Computed values

HSE run on wurtzite GaN in P63mc, interstitial F next to interstitial F (remark: shallow levels aren't counted) finished: minimum stable charge = -2 e